According to r2SCAN, Ca1 F5 Zn1 in C2/c has a Fermi-level density of states of 0.23 per eV per atom.
According to r2SCAN, Pd in R-3m (remark: without LO-TO splitting) has a highest Γ-point phonon frequency of 193 cm⁻¹.
According to r2SCAN+rVV10, CsAuBr4 in P21/c has an occupation n_5p per Cs atom of 6.0, a barycentre of the filled part of the Cs 5p band referenced to the valence band edge Ev of -6.31 eV, an occupation n_5d per Au atom of 9.2, a barycentre of the filled part of the Au 5d band referenced to the valence band edge Ev of -3.66 eV, an occupation n_4p per Br atom of 5.4 and a barycentre of the filled part of the Br 4p band referenced to the valence band edge Ev of -1.31 eV.
According to r2SCAN, Ag6Bi2SC4O16 in Fd-3 (on the lattice of Na6Bi2SC4O16) has a theoretical band-gap energy of 0.00 eV.
According to r2SCAN+rVV10, Sn2 Te4 Y1 in Cmcm has a 400–700 nm absorption cross section per volume of a sphere in water in the small-particle limit of 9.1 μm²/μm³ and a 700–1350 nm absorption cross section per volume of a sphere in water in the small-particle limit of 2.8 μm²/μm³.
At the r2SCAN level, Ir1 Ta1 Zn1 in Cmcm shows a Re εr at 633 nm wavelength of 6.5 and an imaginary part of the dielectric function at 633 nm of 20.
At the r2SCAN level, Cu1 La1 Mg1 P2 in P3m1 (300 K) shows a phonon frequency at which cumulative κ_lat reaches 50% of the total of 62 cm⁻¹ and a phonon frequency at which cumulative κ_lat reaches 90% of the total of 197 cm⁻¹.
According to r2SCAN, Ba2 Si4 Sr3 in P2₁/c has a Drude plasma energy ħΩ_p of 0.84 eV, an rms band velocity at the Fermi level of 1.42 ×10⁵ m/s, a ρ0λ product of 108 ×10⁻¹⁶ Ω m², a smallest intraband plasma frequency of 0.70 eV, an ωp,max of 1.05 eV and a resistivity × MFP along the best axis of 74.0 ×10⁻¹⁶ Ω m².
At the HSE06 + SOC level, the SiGe (Ge fraction 0.75)/GeSn (Sn fraction 0.03125) heterojunction, coherently strained to (001)-oriented Si₀.₂₅Ge₀.₇₅ shows a conduction band offset (second layer relative to the first layer) of -0.0103 eV, a valence band offset (first layer relative to the second layer) of -0.323 eV, a theoretical Eg(first layer) of 0.925 eV and a theoretical Eg(second layer) of 0.591 eV.
According to r2SCANh, K2Mn3Po4 in Ibam has a band gap calculated with the r2SCANh hybrid functional of 2.27 eV and a difference between the direct and fundamental band gaps (r2SCANh) of 0.07 eV.
At the r2SCAN-L level, V2Rh3 in Immm (at 12 GPa) shows a V/N of 13.2 A^3/atom.
According to PBEsol, Zn4Bi2O in I4/mmm has a density of states within about 0.2 eV of the Fermi energy of 0.322 states/eV per atom.
According to r2SCAN+rVV10, Na2 Pa1 S6 Sr3 in C2/m has an E_hull of 20 meV atom⁻¹, a cohesive energy per atom of 4.88 eV atom⁻¹, a density ρ of 4.03 g/cm3 and a heat of formation with spin-orbit effects included of -2.094 eV atom⁻¹.
At the r2SCAN level, Ac1 F6 Ga1 in R-3m shows an enthalpy of formation of -3.74 eV atom⁻¹.
At the HSE06 level, Al1 O7 P2 Rb1 in P-1 shows a theoretical band-gap energy of 7.24 eV.
According to r2SCAN+rVV10, Ca5 P3 in P6₃/mcm has an enthalpy of formation of -1.28 eV atom⁻¹.
At the r2SCAN level, Co2 Fe1 W1 in Fm-3m shows an interband contribution to ε2 at 3 eV of 25 and an interband contribution to ε2 at 5 eV of 10.
According to HSE06, Ag2 K1 O4 P1 in I-42m has a theoretical minimum direct band gap of 3.556 eV.
At the r2SCAN level, HfTaCo4 in F-43m shows an absolute local spin moment on Hf including SOC of 0.16 μB, an absolute local spin moment on Co including SOC of 1.38 μB and a total spin magnetization with SOC of 4.71 μB per formula unit.
At the r2SCAN+U level, O4 V1 W1 in Pna2₁ shows a Js of 0.55 T.
At the r2SCAN level, Co1 Ni5 Pt2 in C2/m shows a V/N of 11.9 A^3/atom.
At the PBEsol level, Ca1 In1 La1 Zn3 in P3m1 (in the BaLaZn₃In lattice) shows a min. optical phonon freq. at Γ (imag. as negative) of 54.89 cm⁻¹.
According to r2SCAN+rVV10, As1 Cl1 Hg3 S4 in P6₃mc has an enthalpy of formation of -0.34 eV atom⁻¹.
At the r2SCAN+U level, Cu16 Gd7 O32 Zn1 in P1 shows a density ρ of 7.28 g/cm3 and an E_compound − E_competing phases of 24 meV atom⁻¹.